Crystal, Space group, Case, Method, Remark, Result
Pr2ThS5, Pnma, -, DFT (r2SCAN), 4f levels left out, gap slope with pressure -19.3 meV/GPa; calculated gap slope with log volume 1.44 eV; calculated least direct gap slope with log volume 1.44 eV; hydrostatic bulk modulus 74.3 GPa
fluorite CaF₂, -, "H interstitial defect, in the growth that favours it most", r2SCAN with HSE06 band edges, -, formation energy with Fermi level in mid gap 1.96 eV
RhHf₂N₂, #139, -, DFT (r2SCAN), -, mean interband ε2 from 800 to 2500 nm 4.5
BaInAs, #62, -, r2SCAN+rVV10, -, permittivity at 633 nm (ε1) 15; permittivity at 633 nm (ε2) 14
SrMn2As2, I4/mmm, -, DFT (r2SCAN), -, mean on site force constant (Sr) 40 N/m; mean on site force constant (Mn) 112 N/m; mean on site force constant (As) 115 N/m
AgZnVO₄, #82, H interstitial defect, r2SCAN with HSE06 band edges, -, transition level above valence band (+1/0) 2.70 eV; transition level below conduction band (+1/0) 1.07 eV; transition level above valence band (0/-1) 3.42 eV; transition level below conduction band (0/-1) 0.34 eV
CsHg3Cl7, C2/m, -, r2SCAN+rVV10, -, formation energy -1.1 eV/atom
Cu3PO4, P-3m1, -, r2SCAN+SOC, "The undoped crystal's own electrons and holes change the coefficient by 10 μV/K or more up to 10¹⁹ per cm³ at 600 K and up to 10²⁰ at 900 K, and the second set's often at heavier doping and lower temperature too. Those values, of which some even have their sign reversed, hang on the gap, and on giving electrons and holes the same relaxation time. r2SCAN usually makes a gap too narrow. HSE06 gives these bands a gap of 1.96 eV", undoped Seebeck coefficient (600 K) -474 μV/K; undoped Seebeck coefficient (900 K) -348 μV/K